Cs3CoBr5 in I4/mcm | r2SCAN+U+rVV10 | CV,m at 50 K: 149.4 J/(mol K) | CV,m at 100 K: 192.6 J/(mol K) | CV,m at 200 K: 214.2 J/(mol K) | CV,m at 298 K: 219.6 J/(mol K) | CV,m at 600 K: 223.2 J/(mol K) | CV,m at 1000 K: 224.1 J/(mol K)
ordered In0.25Al0.75N in Cm, monoclinic | r2SCAN | CV,m at 50 K: 2.6 J/(mol K) | CV,m at 100 K: 9.0 J/(mol K) | CV,m at 200 K: 22.6 J/(mol K) | CV,m at 298 K: 32.4 J/(mol K) | CV,m at 600 K: 44.2 J/(mol K) | CV,m at 1000 K: 47.6 J/(mol K)
BaPtTe in P63/mmc, hexagonal | r2SCAN+rVV10 | CV,m at 50 K: 44.4 J/(mol K) | CV,m at 100 K: 63.9 J/(mol K) | CV,m at 200 K: 71.7 J/(mol K) | CV,m at 298 K: 73.5 J/(mol K) | CV,m at 600 K: 74.4 J/(mol K) | CV,m at 1000 K: 74.7 J/(mol K)
Li2PtGa in F-43m, cubic | r2SCAN | CV,m at 50 K: 24.4 J/(mol K) | CV,m at 100 K: 48.0 J/(mol K) | CV,m at 200 K: 76.0 J/(mol K) | CV,m at 298 K: 87.2 J/(mol K) | CV,m at 600 K: 96.4 J/(mol K) | CV,m at 1000 K: 98.4 J/(mol K)
LiHoGe in P-62m, hexagonal | r2SCAN | CV,m at 50 K: 21.3 J/(mol K) | CV,m at 100 K: 42.3 J/(mol K) | CV,m at 200 K: 61.2 J/(mol K) | CV,m at 298 K: 67.8 J/(mol K) | CV,m at 600 K: 72.9 J/(mol K) | CV,m at 1000 K: 74.1 J/(mol K)
wurtzite-stannite Cu2HgGeS4 in Pmn21 | r2SCAN | CV,m at 50 K: 61.6 J/(mol K) | CV,m at 100 K: 113.6 J/(mol K) | CV,m at 200 K: 164.8 J/(mol K) | CV,m at 298 K: 182.4 J/(mol K) | CV,m at 600 K: 195.2 J/(mol K) | CV,m at 1000 K: 197.6 J/(mol K)
Ba2InGaO5 in Imma | r2SCAN | CV,m at 50 K: 46.8 J/(mol K) | CV,m at 100 K: 105.3 J/(mol K) | CV,m at 200 K: 163.8 J/(mol K) | CV,m at 298 K: 189.0 J/(mol K) | CV,m at 600 K: 213.3 J/(mol K) | CV,m at 1000 K: 220.5 J/(mol K)
C6H4Cl2MnN2 in P21/c, monoclinic | r2SCAN+rVV10 | CV,m at 50 K: 56 J/(mol K) | CV,m at 100 K: 104 J/(mol K) | CV,m at 200 K: 152 J/(mol K) | CV,m at 298 K: 188 J/(mol K) | CV,m at 600 K: 262 J/(mol K) | CV,m at 1000 K: 310 J/(mol K)
calcite-type VBO3 | r2SCAN+U | CV,m at 50 K: 3.5 J/(mol K) | CV,m at 100 K: 20.0 J/(mol K) | CV,m at 200 K: 54.0 J/(mol K) | CV,m at 298 K: 75.5 J/(mol K) | CV,m at 600 K: 105.0 J/(mol K) | CV,m at 1000 K: 116.5 J/(mol K)
YCrO4 in I4122, tetragonal | r2SCAN+U | CV,m at 50 K: 15.6 J/(mol K) | CV,m at 100 K: 49.8 J/(mol K) | CV,m at 200 K: 91.8 J/(mol K) | CV,m at 298 K: 112.2 J/(mol K) | CV,m at 600 K: 136.8 J/(mol K) | CV,m at 1000 K: 144.6 J/(mol K)
NASICON-type KSn2(PO4)3 | r2SCAN | CV,m at 50 K: 52 J/(mol K) | CV,m at 100 K: 128 J/(mol K) | CV,m at 200 K: 232 J/(mol K) | CV,m at 298 K: 295 J/(mol K) | CV,m at 600 K: 387 J/(mol K) | CV,m at 1000 K: 423 J/(mol K)
K4PbO4 in P-1, triclinic | r2SCAN | CV,m at 50 K: 65.7 J/(mol K) | CV,m at 100 K: 130.5 J/(mol K) | CV,m at 200 K: 181.8 J/(mol K) | CV,m at 298 K: 200.7 J/(mol K) | CV,m at 600 K: 217.8 J/(mol K) | CV,m at 1000 K: 222.3 J/(mol K)
Al2O3 in C2/m, monoclinic | r2SCAN | CV,m at 50 K: 5.5 J/(mol K) | CV,m at 100 K: 21.0 J/(mol K) | CV,m at 200 K: 55.0 J/(mol K) | CV,m at 298 K: 79.5 J/(mol K) | CV,m at 600 K: 109.5 J/(mol K) | CV,m at 1000 K: 118.5 J/(mol K) [measured: Al2O3 (sapphire, R-3c): heat capacity = 79.5 J/(mol K) (single crystal, 300 K)]
monoclinic CoAs2 | r2SCAN | CV,m at 50 K: 10.2 J/(mol K) | CV,m at 100 K: 36.0 J/(mol K) | CV,m at 200 K: 60.6 J/(mol K) | CV,m at 298 K: 67.8 J/(mol K) | CV,m at 600 K: 72.9 J/(mol K) | CV,m at 1000 K: 74.1 J/(mol K)
rhombohedral Al4C3 in R-3m | r2SCAN | CV,m at 50 K: 4.2 J/(mol K) | CV,m at 100 K: 28.7 J/(mol K) | CV,m at 200 K: 80.5 J/(mol K) | CV,m at 298 K: 114.1 J/(mol K) | CV,m at 600 K: 154.7 J/(mol K) | CV,m at 1000 K: 166.6 J/(mol K) [measured: heat capacity = 27.91 cal/(mol K) (298 K)]
YPtGa in Pnma | r2SCAN | CV,m at 50 K: 30.6 J/(mol K) | CV,m at 100 K: 56.1 J/(mol K) | CV,m at 200 K: 69.3 J/(mol K) | CV,m at 298 K: 72.3 J/(mol K) | CV,m at 600 K: 74.1 J/(mol K) | CV,m at 1000 K: 74.7 J/(mol K)
La6Sb4O12Se3 in Fd-3m, cubic | r2SCAN | CV,m at 50 K: 155 J/(mol K) | CV,m at 100 K: 300 J/(mol K) | CV,m at 200 K: 460 J/(mol K) | CV,m at 298 K: 532 J/(mol K) | CV,m at 600 K: 598 J/(mol K) | CV,m at 1000 K: 612 J/(mol K)
ordered Mg0.5Cd0.5Te0.25Se0.75 in C2, monoclinic | r2SCAN+rVV10 | CV,m at 50 K: 19.2 J/(mol K) | CV,m at 100 K: 33.6 J/(mol K) | CV,m at 200 K: 44.2 J/(mol K) | CV,m at 298 K: 47.2 J/(mol K) | CV,m at 600 K: 49.2 J/(mol K) | CV,m at 1000 K: 49.6 J/(mol K)
Mg30NiVO32 in P4/mmm | r2SCAN+U | CV,m at 50 K: 32 J/(mol K) | CV,m at 100 K: 262 J/(mol K) | CV,m at 200 K: 858 J/(mol K) | CV,m at 298 K: 1178 J/(mol K) | CV,m at 600 K: 1472 J/(mol K) | CV,m at 1000 K: 1549 J/(mol K)
Ca2CuO2Cl2 in I4/mmm, tetragonal | r2SCAN | CV,m at 50 K: 32.2 J/(mol K) | CV,m at 100 K: 88.2 J/(mol K) | CV,m at 200 K: 136.5 J/(mol K) | CV,m at 298 K: 154.0 J/(mol K) | CV,m at 600 K: 168.7 J/(mol K) | CV,m at 1000 K: 172.2 J/(mol K)
marcasite FeTe2 | r2SCAN | CV,m at 50 K: 18.0 J/(mol K) | CV,m at 100 K: 45.3 J/(mol K) | CV,m at 200 K: 64.8 J/(mol K) | CV,m at 298 K: 69.9 J/(mol K) | CV,m at 600 K: 73.5 J/(mol K) | CV,m at 1000 K: 74.4 J/(mol K) [measured: heat capacity = 17.6 cal/(mol K) (298 K)]
K2Te3 in Pnma, orthorhombic | r2SCAN+rVV10 | CV,m at 50 K: 74.5 J/(mol K) | CV,m at 100 K: 107.0 J/(mol K) | CV,m at 200 K: 120.0 J/(mol K) | CV,m at 298 K: 122.5 J/(mol K) | CV,m at 600 K: 124.0 J/(mol K) | CV,m at 1000 K: 124.5 J/(mol K)
In2O(PO4) in P-1 | r2SCAN | CV,m at 50 K: 25.6 J/(mol K) | CV,m at 100 K: 63.2 J/(mol K) | CV,m at 200 K: 112.0 J/(mol K) | CV,m at 298 K: 140.8 J/(mol K) | CV,m at 600 K: 177.6 J/(mol K) | CV,m at 1000 K: 190.4 J/(mol K)
K4BeAs2 in R-3m, rhombohedral | r2SCAN+rVV10 | CV,m at 50 K: 80.5 J/(mol K) | CV,m at 100 K: 127.4 J/(mol K) | CV,m at 200 K: 154.0 J/(mol K) | CV,m at 298 K: 162.4 J/(mol K) | CV,m at 600 K: 170.8 J/(mol K) | CV,m at 1000 K: 172.9 J/(mol K)